Within HSE06, phosphorus at the silicon position in beta-silicon nitride (remark: some electrons of P_Si(-3) may be the host's own; shallow levels aren't counted) is found to have a minimum stable charge of -3 e.
Within HSE06, a vacancy–zirconium defect pair (V_In–Zr_In) in bixbyite indium oxide (Ia-3) (remark: shallow levels aren't counted) is found to have a minimum stable charge of -2 e.
Boron at the beryllium position in wurtzite beryllium oxide was studied in HSE06 (remark: B_Be(-4) can rearrange into a lower defect; B_Be(-4) may not be converged; shallow levels aren't counted), where its minimum stable charge equals -4 e.